Al2O8P2 in No. 2 by hybrid DFT (HSE06) => calculated band gap Eg 5.56 eV [observed: Al2O8P2 (phase not stated): optical gap 8.1 eV]
Ba4CaO15Zr5 in No. 121 by hybrid DFT (HSE06) => calculated band gap Eg 4.86 eV
Nb4O32SnSr23 in No. 8, NSP calculation by DFT (r2SCAN) => calculated band gap Eg 0.72 eV
AgAl6 in No. 166 by DFT (r2SCAN) => calculated band gap Eg 0.00 eV